* TlSbF₄ (C2), +2% isotropic strain within the (001) plane: HSE06 d_max from F to its first coordination shell 2.067 Å